Calculated properties

LaB<sub>2</sub>C<sub>2</sub> (P4/mbm) / PBEsol, Reuss's bound at 300 K / Reuss bulk modulus at 300 K by PBEsol: 152.4 GPa